| Crystal | Space group | Theory | Result |
|---|---|---|---|
| monoclinic Sb4SeTe5 | P2/m | DFT-LDA | unit cell volume 296.7 Å³; number of formula units Z 1 |
| orthorhombic BeSiN2 | Pna21 | r2SCAN+D4 | unit cell volume (Z = 4) 132.2 Å³ |